Simulation summary

Compound	Space group	Case	Functional	Remark	Result
NiAuF<sub>6</sub>	R-3	-	r²SCAN+U	-	sizes of spin moments (with spin-orbit coupling, Ni) 1.66 μB; sizes of spin moments (with spin-orbit coupling, Au) 0.37 μB; net spin moment (with spin-orbit coupling) 1.02 μB per formula unit
monoclinic ZrO<sub>2</sub>	P2<sub>1</sub>/c	scandium-nitrogen pair (Sc<sub>Zr</sub>–N<sub>O</sub>)	HSE	the host may rearrange around N_O–Sc_Zr(+3)	transition level above valence band (+3/+2) 1.58 eV; transition level below conduction band (+3/+2) 3.62 eV
(10-11) rhombohedral LaFeO<sub>3</sub> surface	-	terminated by half a plane of LaO, with O beneath, from the bulk band edges	HSE	-	surface electron affinity 1.7 eV
Pnma MoGe2(100) on I-4 BAsO4(100)	-	-	r²SCAN+rVV10 with HSE06 band edges	this method failed a lab check: a barrier's change between two metals on one substrate	electron barrier 1.10 eV; hole barrier 5.65 eV
CuInS<sub>2</sub>	R3m	-	r²SCAN+SOC	The undoped crystal's own electrons and holes change the coefficient by 10 μV/K or more up to 10²⁰ per cm³ at 300 K, up to 10²⁰ at 600 K and up to 10²¹ at 900 K, and the second set's often at heavier doping and lower temperature too. Those values, of which some even have their sign reversed, hang on the overlap, and on giving electrons and holes the same relaxation time. r2SCAN can close a real gap. HSE06 gives these bands a gap of 0.02 eV	undoped Seebeck coefficient (300 K) -32 μV/K; undoped Seebeck coefficient (600 K) -18 μV/K; undoped Seebeck coefficient (900 K) -13 μV/K
Fe<sub>3</sub>Ir<sub>5</sub>	Cmmm	-	r²SCAN	-	resistivity times mean free path along worst axis 14.9 ×10⁻¹⁶ Ω m²
ekanite (Ca<sub>2</sub>ThSi<sub>8</sub>O<sub>20</sub>)	-	vacant oxygen site (Va<sub>O</sub>), Wyckoff site 16k, x = 0.05, y = 0.25, z = 0.37, growth conditions minimizing the defect formation energy	r²SCAN with HSE06 band edges	further charges may be stable	formation energy with Fermi level at valence band top (charge +1) -1.28 eV; formation energy with Fermi level at valence band top (charge 0) 1.26 eV
ordered Mg<sub>0.2</sub>Cd<sub>0.8</sub>S	R3m	-	HSE	-	lowest optical phonon at the zone centre (negative if imaginary) 31.54 cm⁻¹
NH<sub>4</sub>FePO<sub>4</sub>·H<sub>2</sub>O	Pc	-	derived from the RPA on the spins' coupling (on r²SCAN+U's orbitals)	-	lead of the best antiparallel order over parallel spins by the RPA 9 meV per magnetic atom
MoCl3	P-31c	at 600 K	r²SCAN+U+rVV10	-	frequency below which heat is carried (50%) 47 cm-1; frequency below which heat is carried (90%) 103 cm-1
TlCe(CO<sub>3</sub>)<sub>2</sub>	C2/c	-	r²SCAN+U	-	mean Bader basin volume (Tl) 29.2 Å³; mean Bader basin volume (Ce) 17.8 Å³; mean Bader basin volume (C) 3.2 Å³; mean Bader basin volume (O) 15.6 Å³
Au<sub>2</sub>CdSiSe<sub>2</sub>Te<sub>2</sub>	C2	-	GGA-PBEsol	-	lowest optical phonon at the zone centre (negative if imaginary) 27.15 cm⁻¹
scrutinyite (PbO<sub>2</sub>)	-	-	GW (G0W0@HSE06)	-	computed least direct gap 0.37 eV; quasiparticle weight at valence top 0.67; quasiparticle weight at conduction bottom 0.71
BaSnGe<sub>3</sub>O<sub>9</sub>	P-6c2	hole transport	r²SCAN+SOC	-	Seebeck coefficient at 900 K (doping 1e+18 per cm³) 808 μV/K; Seebeck coefficient at 900 K (doping 1e+19 per cm³) 609 μV/K; Seebeck coefficient at 900 K (doping 1e+20 per cm³) 411 μV/K; Seebeck coefficient at 900 K (doping 1e+21 per cm³) 211 μV/K
CmTiO<sub>3</sub>Cl	C2/m	-	r²SCAN	-	hole mass (at 4° from a) 6.7 m_e; hole mass (along b) 9.7 m_e; hole mass (at 4° from the normal to the ab plane) 19 m_e
AgAu2	Immm	dilute V solute	r²SCAN	it replaces Ag	heat of solution at saturation 0.48 eV; change of volume -1.5 Å³ per solute atom; solute moment 2.6 μB
In<sub>4</sub>GeS<sub>4</sub>	Pa-3	-	r²SCAN	-	highest mode slope 7.1 cm-1/GPa; highest mode Gruneisen parameter 0.71; least Gruneisen parameter of modes from 50 cm-1 -0.4; bulk modulus 33 GPa
YCu<sub>8</sub>Ag<sub>3</sub>	R3m	-	r²SCAN	-	formation energy -0.1 eV per atom
RbTa(PO4)2	P-3	-	r²SCAN shifted to the HSE06 gap	-	onset of direct absorption at 1 per μm 5.44 eV; computed onset above band gap 0.06 eV; onset of direct absorption at 10 per μm 5.50 eV; direct absorption at 589 nm 0.00 per μm; efficiency of an ideal solar cell 0.5 μm thick by direct absorption 0.0 %
W<sub>2</sub>Si	P-3m1	in the unit cell of W<sub>2</sub>Al	GGA-PBEsol	-	density of states within about 0.2 eV of the Fermi level 0.680 states/eV per atom; mean Fermi velocity 6.193 10⁵ m/s; Drude plasma energy (mean over directions) 7.365 eV; Drude plasma energy (in the basal plane) 6.908 eV; Drude plasma energy (along c) 8.204 eV; resistivity times mean free path, ρλ (mean over directions) 6.454 10⁻¹⁶ Ω m²
Na<sub>2</sub>CaPuO<sub>4</sub>	P2/m	-	HSE	-	computed least direct gap 3.52 eV
Sr<sub>2</sub>CrTaO<sub>6</sub>	I4/m	neutral vacant oxygen site (Va<sub>O</sub>) (6-fold site), 30-site supercell	HISS	not the ground state	computed widest gap near the Fermi level 1.706 eV; computed gap between filled and empty levels 1.706 eV; net spin moment of the cell 9 μB; largest spin moment on one atom 2.985 μB
Ag<sub>3</sub>CuCl<sub>4</sub>	Pmn2<sub>1</sub>	-	r²SCAN+rVV10	-	formation energy -0.6 eV per atom
Th<sub>2</sub>As<sub>2</sub>Se	P-3m1	-	SevenNet-0 (machine-learned potential)	-	lowest optical phonon at the zone centre (negative if imaginary) 60.69 cm⁻¹